V-Ir-Al compound V2Ir3Al [P4/mmm] by PBEsol+DMFT -> electronic heat capacity coefficient γ 14.184 mJ/(mol K²)
Mn-Pt compound Mn5Pt [Pmmm] by PBEsol+DMFT -> electronic heat capacity coefficient γ 24.594 mJ/(mol K²)
Ti-Mn-Pd-Cd compound TiMnPdCd [Pmmm] by PBEsol+DMFT -> electronic heat capacity coefficient γ 44.72 mJ/(mol K²)
Sr2IrRuFe2Sn4 [C222] by PBEsol+DMFT -> electronic heat capacity coefficient γ 99.57 mJ/(mol K²)